Ca3AuSn3Bi2 [P-62m]; r2SCAN+rVV10; formation enthalpy: -0.61 eV/atom
MgPd5As [#123]; r2SCAN; lowest optical-branch frequency at the BZ center (negative for an imaginary mode): 89.99 cm-1
PtSe2 on Mo0.25W0.75S2; r2SCAN+rVV10; areal binding energy: 15.91 meV/Å²; interlayer separation: 3.417 Å; interface dipole (ID): -0.021 eV
CoSnF6 [R-3]; r2SCAN+U; bulk elastic modulus: 25 GPa
Mg2NiO3(11-20) [#164], film 6.0 angstroms in thickness; PBEsol; magnetic moment per atom: 0.31 Bohr magnetons per atom
MgHfSb [P4/nmm]; r2SCAN; electric field gradient (EFG) V_zz at magnesium nuclei: -1.67 ×10²¹ V/m²; Mg-site field-gradient asymmetry parameter: 0.00; abs(C_Q) for Mg: 8.03 MHz; highest zero-field quadrupole resonance frequency of the Mg nuclei: 2.41 MHz; electric field gradient (EFG) V_zz at hafnium nuclei: 10.6 ×10²¹ V/m²; Hf-site field-gradient asymmetry parameter: 0.00
CaNS3 [R-3]; HLE17; theoretical bandgap: 0.00 eV
CuGaSnS4 [#82]; r2SCAN; C11: 64.2 GPa; C12: 30.0 GPa; C13: 36.9 GPa; C33: 71.0 GPa; C44: 37.0 GPa; C66: 34.5 GPa
RbSmS2 [#166]; r2SCAN+rVV10; F_vib(50 K): 28 meV per atom; F_vib(100 K): 23 meV per atom; F_vib(200 K): 2 meV per atom; F_vib(298 K): -30 meV per atom; F_vib(600 K): -173 meV per atom; F_vib(1000 K): -421 meV per atom
Y4Mg3Co2 [#10]; r2SCAN; magnetic moment per atom: 0.00 Bohr magnetons per atom
InSeCl [#59]; r2SCAN50; threshold energy for strong absorption (10 per micrometer): 5.469 eV; R(589 nm): 13.49 %; 589 nm refractive index: 2.161; extinction coefficient k at 589 nm: 0.000; 193 nm refractive index: 3.208; extinction coefficient k at 193 nm: 0.978
NiPtAl2 [#123]; rVV10; lowest optical-branch frequency at the BZ center (negative for an imaginary mode): 95.87 cm-1
Mg2Pt9Au [#123]; r2SCAN; platinum 5d occupation number per atom: 9.1; occupied Pt 5d band centre relative to E_F: -3.27 eV; gold 5d occupation number per atom: 9.6; occupied Au 5d band centre relative to E_F: -4.53 eV
C10H20Cl2N2O2Si2 [#14]; HSE06; theoretical lowest direct bandgap: 5.97 eV; theoretical band gap with SOC: 5.93 eV
Nb2Au [#139]; r2SCAN; Nb 4d partial density of states at the Fermi level per eV per Nb atom: 0.62; Au 5d partial density of states at the Fermi level per eV per Au atom: 0.12
amorphous La95Zr5 oxide; r2SCAN+rVV10 (remark: a learned potential made the glass); density: 6.10 g/cm3
SiLaOx glass (Si:La = 94:6); r2SCAN+rVV10 (remark: a learned potential made the glass; the cells have voids); density: 2.41 g/cm3
Mg2Au8Al [#71]; r2SCAN (remark: metallic, and in good metals electrons carry most of the heat); B/G: 4.39; longitudinal wave velocity: 3.30 km/s; transverse elastic wave velocity v_t: 1.38 km/s; mean sound velocity v_m: 1.56 km/s; T_Debye: 179 K; minimum lattice thermal conductivity: 0.50 W m⁻¹ K⁻¹
CsNbF6 [#148], electrons; r2SCAN with spin–orbit coupling (remark: The electrons are so heavy that they may hop rather than move in bands, which the calculation assumes); Seebeck coefficient α for a doping density of 1e+18/cm³ at 900 K: -880 μV K⁻¹; Seebeck coefficient α for a doping density of 1e+19/cm³ at 900 K: -682 μV K⁻¹; Seebeck coefficient α for a doping density of 1e+20/cm³ at 900 K: -483 μV K⁻¹; Seebeck coefficient α for a doping density of 1e+21/cm³ at 900 K: -283 μV K⁻¹
Bi2InSe4Cl [C2/m]; PBEsol; theoretical bandgap: 0.90 eV
Gd4SiCl6 [#55]; r2SCAN+rVV10; average net Bader charge per Gd atom: 1.70 e; average net Bader charge per Si atom: -2.12 e; average net Bader charge per Cl atom: -0.78 e
Ba2CrTaS6 [R-3m]; r2SCAN shifted to the HSE06 gap; theoretical absorption onset relative to the band gap: 0.42 eV; energy at which direct absorption first reaches 10 per micrometre: 2.12 eV; direct-transition absorption coefficient α(589 nm): 9.0 per μm; maximum theoretical PV efficiency for a 0.5-micrometer-thick absorber (direct absorption only): 20.4 %
LaAu2GeSi [#107]; r2SCAN; lanthanum 5d occupation number per atom: 2.2; occupied La 5d band centre relative to E_F: -2.86 eV; lanthanum 4f occupation number per atom: 0.2; occupied La 4f band centre relative to E_F: -2.04 eV; gold 5d occupation number per atom: 9.6; occupied Au 5d band centre relative to E_F: -5.35 eV
BeCr2O4 [#62], 600 K; r2SCAN+U; lattice thermal conductivity: 19 W m⁻¹ K⁻¹; phonon thermal conductivity of the isotopically pure crystal: 19 W m⁻¹ K⁻¹; polycrystalline lattice thermal conductivity (100 nm grain size): 12 W m⁻¹ K⁻¹; lattice thermal diffusivity: 4.8 mm²/s; constant-volume volumetric heat capacity ρc_v: 4.04 MJ/(m³ K); heat-capacity-weighted anharmonic phonon linewidth as a percentage of frequency: 1.1